Simulation summary

[r²SCAN + spin-orbit coupling] YBi2O4Br [P4/mmm]: intrinsic Seebeck coefficient at 900 K = -504 μV/K
[HSE06] NaCl-type HoP: intrinsic Seebeck coefficient at room temperature = -5 μV/K, intrinsic Seebeck coefficient at 600 K = -10 μV/K, intrinsic Seebeck coefficient at 900 K = -13 μV/K
[r²SCAN + spin-orbit coupling] As₃NSn₂Zn₂ [C2] (remark: The undoped crystal's own electrons and holes change the coefficient by 10 μV/K or more up to 10¹⁹ per cm³ at 300 K, up to 10²⁰ at 600 K and up to 10²⁰ at 900 K, and the second set's often at heavier doping and lower temperature too. Those values, of which some even have their sign reversed, hang on the gap, and on giving electrons and holes the same relaxation time. r2SCAN usually makes a gap too narrow. HSE06 gives these bands a gap of 0.27 eV): intrinsic Seebeck coefficient at room temperature = -51 μV/K, intrinsic Seebeck coefficient at 600 K = -44 μV/K, intrinsic Seebeck coefficient at 900 K = -49 μV/K
[HSE06 + spin-orbit coupling] AuCsSe₃ [C2/c]: intrinsic Seebeck coefficient at 900 K = -320 μV/K
[HSE06 + spin-orbit coupling] InTe [R3m]: intrinsic Seebeck coefficient at 600 K = -60 μV/K, intrinsic Seebeck coefficient at 900 K = -69 μV/K
[r²SCAN + spin-orbit coupling] BiLiSr [Pnma] (remark: The undoped crystal's own electrons and holes change the coefficient by 10 μV/K or more up to 10¹⁸ per cm³ at 600 K and up to 10¹⁹ at 900 K, and the second set's often at heavier doping and lower temperature too. Those values hang on the gap, and on giving electrons and holes the same relaxation time. r2SCAN usually makes a gap too narrow): undoped a-axis Seebeck coefficient at room temperature = 625 μV/K, undoped a-axis Seebeck coefficient at 600 K = 293 μV/K, undoped a-axis Seebeck coefficient at 900 K = 190 μV/K, undoped b-axis Seebeck coefficient at room temperature = -388 μV/K, undoped b-axis Seebeck coefficient at 600 K = -162 μV/K, undoped b-axis Seebeck coefficient at 900 K = -97 μV/K
[r²SCAN + spin-orbit coupling] AlInSrTe₄ [P4/nbm] (remark: The undoped crystal's own electrons and holes change the coefficient by 10 μV/K or more up to 10¹⁸ per cm³ at 900 K, and the second set's often at heavier doping and lower temperature too. Those values hang on the gap, and on giving electrons and holes the same relaxation time. r2SCAN usually makes a gap too narrow. HSE06 gives these bands a gap of 1.27 eV): undoped a-axis Seebeck coefficient at 600 K = -404 μV/K, undoped a-axis Seebeck coefficient at 900 K = -316 μV/K, intrinsic Seebeck coefficient along the c axis at 600 K = -601 μV/K, intrinsic Seebeck coefficient along the c axis at 900 K = -435 μV/K
[r²SCAN + spin-orbit coupling] Bi₂S₂Te [R3m] (remark: The undoped crystal's own electrons and holes change the coefficient by 10 μV/K or more up to 10¹⁸ per cm³ at 300 K, up to 10¹⁹ at 600 K and up to 10²⁰ at 900 K, and the second set's often at heavier doping and lower temperature too. Those values, of which some even have their sign reversed, hang on the gap, and on giving electrons and holes the same relaxation time. r2SCAN usually makes a gap too narrow. HSE06 gives these bands a gap of 0.31 eV): undoped a-axis Seebeck coefficient at room temperature = -145 μV/K, undoped a-axis Seebeck coefficient at 600 K = -87 μV/K, undoped a-axis Seebeck coefficient at 900 K = -71 μV/K, intrinsic Seebeck coefficient along the c axis at 900 K = 99 μV/K
[HSE06 + spin-orbit coupling] rock-salt PoSr: intrinsic Seebeck coefficient at 900 K = -121 μV/K
[r²SCAN + spin-orbit coupling] MoSSe [P3̄m1] (remark: The undoped crystal's own electrons and holes change the coefficient by 10 μV/K or more up to 10¹⁹ per cm³ at 900 K, and the second set's often at heavier doping and lower temperature too. Those values hang on the gap, and on giving electrons and holes the same relaxation time. r2SCAN usually makes a gap too narrow. HSE06 gives these bands a gap of 1.29 eV): intrinsic Seebeck coefficient at 600 K = -177 μV/K, intrinsic Seebeck coefficient at 900 K = -104 μV/K
[HSE06 + spin-orbit coupling] In2GeTe4 [I-4]: undoped a-axis Seebeck coefficient at 600 K = -128 μV/K, undoped a-axis Seebeck coefficient at 900 K = -66 μV/K, intrinsic Seebeck coefficient along the c axis at 600 K = -354 μV/K, intrinsic Seebeck coefficient along the c axis at 900 K = -255 μV/K
[r²SCAN + spin-orbit coupling] BrCuTe₂ [P2₁/c] (remark: The undoped crystal's own electrons and holes change the coefficient by 10 μV/K or more up to 10¹⁸ per cm³ at 600 K and up to 10²⁰ at 900 K, and the second set's often at heavier doping and lower temperature too. Those values, of which some even have their sign reversed, hang on the gap, and on giving electrons and holes the same relaxation time. r2SCAN usually makes a gap too narrow. HSE06 gives these bands a gap of 1.25 eV): undoped Seebeck coefficient along the best-conducting direction at 600 K = -505 μV/K, undoped Seebeck coefficient along the best-conducting direction at 900 K = -384 μV/K, Seebeck coefficient α without doping (second most conductive axis, T = 600 K) = -243 μV/K, Seebeck coefficient α without doping (second most conductive axis, T = 900 K) = -196 μV/K, Seebeck coeff. (intrinsic, 3rd most conductive direction, 600 K) = 133 μV/K, Seebeck coeff. (intrinsic, 3rd most conductive direction, 900 K) = 66 μV/K
[HSE06 + spin-orbit coupling] WMoTe4 [Cmm2]: undoped a-axis Seebeck coefficient at 600 K = 15 μV/K, undoped a-axis Seebeck coefficient at 900 K = -21 μV/K, undoped b-axis Seebeck coefficient at 600 K = -960 μV/K, undoped b-axis Seebeck coefficient at 900 K = -647 μV/K, intrinsic Seebeck coefficient along the c axis at 600 K = 31 μV/K, intrinsic Seebeck coefficient along the c axis at 900 K = -1 μV/K
[HSE06 + spin-orbit coupling] CuF₆Nb [Fm3̄m] (remark: The electrons are so heavy that they may hop rather than move in bands, which the calculation assumes): intrinsic Seebeck coefficient at 900 K = 837 μV/K
[r²SCAN + spin-orbit coupling] BaMg₂Si₂ [I4/mmm] (remark: The undoped crystal's own electrons and holes change the coefficient by 10 μV/K or more up to 10²¹ per cm³ at 300 K, up to 10²¹ at 600 K and up to 10²¹ at 900 K, and the second set's often at heavier doping and lower temperature too. Those values, of which some even have their sign reversed, hang on the overlap, and on giving electrons and holes the same relaxation time. r2SCAN can close a real gap. HSE06 gives these bands no gap): intrinsic Seebeck coefficient at room temperature = 2 μV/K, intrinsic Seebeck coefficient at 600 K = -1 μV/K, intrinsic Seebeck coefficient at 900 K = -11 μV/K
[HSE06 + spin-orbit coupling] chalcopyrite BeGeP₂: undoped a-axis Seebeck coefficient at 900 K = 22 μV/K, intrinsic Seebeck coefficient along the c axis at 900 K = 326 μV/K